{"compound": "tetragonal LaNiPdSnSb", "space_group": "P4/nmm", "method": "r2SCAN", "imaginary part of the interband dielectric function at 0.5 eV": 49, "imaginary part of the interband dielectric function at 0.75 eV": 33, "imaginary part of the interband dielectric function at 1 eV": 19, "imaginary part of the interband dielectric function at 1.25 eV": 15, "imaginary part of the interband dielectric function at 1.5 eV": 15, "imaginary part of the interband dielectric function at 2 eV": 13}